With DD-RSH-CAM with spin-orbit coupling, we obtain for CaN2Sn2 in #164 a calculated Eg^dir − Eg (DD-RSH-CAM) of 0.02 eV.